DFT results

formula, symmetry, theory, result
Hf2TiN3, No. 139, PBE, unit-cell volume 134.4 Å³; number of formula units Z 2
C10H10O4Se2, No. 2, rVV10, volume of the conventional unit cell 267.9 Å³; number of formula units Z 1; volume per atom 10.30 Å³
Sr2HFCl2, No. 115, TPSS, cell volume V 118.9 Å³; number of atoms in the cell 6; volume per atom 19.82 Å³
B2 YZn, Pm-3m, PBEsol, cell volume 43.53 Å³; number of atoms in the cell 2